DFT results

Q: What does r2SCAN give for Sn9As6OS2 (space group P1)?
A: The unit cell volume (18 atoms) is 465.7 Å³ and the volume per atom is 25.87 Å³.

Task: estimate the optB88-vdW result for BaAg2Al3 (space group P6/mmm).
Answer: unit cell volume (6 atoms) 130.5 Å³

Task: estimate the r2SCAN+U result for nickel pyrovanadate (space group P21/c).
Answer: volume of the conventional unit cell (44 atoms) 499.8 Å³

Q: What does r2SCAN+D3(BJ) give for ScSeCl (space group Pmmn)?
A: The unit cell volume is 147.6 Å³, the number of formula units Z is 2 and the volume per atom is 24.60 Å³.

Q: What does r2SCAN give for Y4CSe (space group P2/m)?
A: The unit cell volume (Z = 1) is 156.7 Å³ and the volume per atom is 26.11 Å³.

Q: What does r2SCAN give for Zn2AlBiO6 (space group R3)?
A: The volume of the unit cell (hexagonal axes) is 324.9 Å³ and the number of formula units Z is 3.

Q: What does PBEsol give for PtNi3Al4 (space group R3)?
A: The cell volume (hexagonal axes, 24 atoms) is 304.2 Å³.

Q: What does r2SCAN give for ordered Ga0.625Al0.375Sb0.5As0.5 (space group Amm2)?
A: The unit cell volume is 827.3 Å³, the number of atoms in the cell is 32 and the volume per atom is 25.85 Å³.

Task: estimate the PET-MAD-S 1.6 (machine-learned potential) result for PbSn4S5 (space group C2/m).
Answer: volume of the conventional unit cell (20 atoms) 503.3 Å³

Q: What does HISS give for YZrZn2 (space group Fm-3m)?
A: The conventional cell volume is 328.4 Å³, the number of atoms in the cell is 16 and the volume per atom is 20.53 Å³.

Task: estimate the r2SCAN result for Zr3TiN4 (space group I4/mmm).
Answer: cell volume V 184.0 Å³ and number of formula units Z 2

Q: What does r2SCAN give for TiNi2 (space group Fd-3m)?
A: The volume of the unit cell (Z = 8) is 293.5 Å³ and the volume per atom is 12.23 Å³.

Q: What does r2SCAN give for ordered Sc0.125Al0.875N (space group P3m1)?
A: The unit cell volume is 173.9 Å³, the number of atoms in the cell is 16 and the volume per atom is 10.87 Å³.

Q: What does PET-OMat-S (machine-learned potential) give for TiAg3 (space group Pm-3m)?
A: The cell volume V (4 atoms) is 72.24 Å³.

Q: What does r2SCAN+SOC give for Ti3AlCN (space group P-3m1)?
A: The cell volume V (Z = 2) is 147.4 Å³.

Task: estimate the r2SCAN result for NbRh3Be (space group Pm-3m).
Answer: volume of the unit cell 68.50 Å³ and number of atoms in the cell 5

Q: What does PBE give for alpha-cristobalite SiO2 (space group P43212)?
A: The unit cell volume (12 atoms) is 182.1 Å³.

Q: What does HSE06 give for CoPd3Se6 (space group R-3)?
A: The unit-cell volume (hexagonal axes) is 591.3 Å³, the number of formula units Z is 3 and the volume per atom is 19.71 Å³.

Task: estimate the r2SCAN+U result for calcium ferrite-type NaV2O4.
Answer: conventional cell volume 283.4 Å³, number of atoms in the cell 28 and volume per atom 10.12 Å³

Task: estimate the SevenNet-l3i5+D3(BJ) (machine-learned potential) result for ScTaN2O (space group P4mm).
Answer: volume of the unit cell (Z = 1) 69.64 Å³ and volume per atom 13.93 Å³

Q: What does r2SCAN give for La8CoCu2 (space group C2/m)?
A: The cell volume V (22 atoms) is 647.0 Å³.

Q: What does r2SCAN give for cesium tetrathioantimonate (space group R3c)?
A: The cell volume V (hexagonal axes) is 1801 Å³ and the number of atoms in the cell is 48.

Task: estimate the HSEsol result for ZnSiSb2 (space group I-42d).
Answer: volume of the unit cell 428.8 Å³, number of atoms in the cell 16 and volume per atom 26.80 Å³

Task: estimate the r2SCAN result for Ta2ReAl3 (space group P63/mmc).
Answer: cell volume (Z = 2) 186.7 Å³

Task: estimate the r2SCAN result for Ti2Co3NiAl6 (space group I4mm).
Answer: unit cell volume 309.8 Å³, number of formula units Z 2 and volume per atom 12.91 Å³

Task: estimate the MACE-MPA-0 (machine-learned potential) result for CsRbAl2S4 (space group C2).
Answer: volume of the unit cell 496.2 Å³ and number of formula units Z 2

Task: estimate the r2SCAN+D3(BJ) result for Sn3S2Se4 (space group Cm).
Answer: volume of the conventional unit cell 453.8 Å³ and number of formula units Z 2

Q: What does PBE+U give for MgCdV2O7 (space group Ima2)?
A: The unit cell volume (44 atoms) is 504.7 Å³.

Task: estimate the r2SCAN result for Ti3NbPd8 (space group Immm).
Answer: conventional cell volume 369.7 Å³, number of atoms in the cell 24 and volume per atom 15.41 Å³

Task: estimate the r2SCAN result for rubidium hexafluorobromate (space group R-3).
Answer: volume of the unit cell (hexagonal axes, Z = 3) 382.8 Å³

Q: What does r2SCAN+rVV10 give for LaGeO2(PO4) (space group P21/c)?
A: The unit-cell volume (Z = 4) is 479.5 Å³.

Task: estimate the r2SCAN result for LiBiO3 (space group R-3).
Answer: unit cell volume (hexagonal axes) 373.0 Å³ and number of atoms in the cell 30